Computed values

CI2OS in P2_1/c by vdW-DF2 -> unit-cell volume 604.6 Å³, number of formula units Z 4, volume per atom 30.23 Å³
CsScCuF6 in P312 by PBEsol -> unit cell volume 164.2 Å³, number of formula units Z 1, volume per atom 18.25 Å³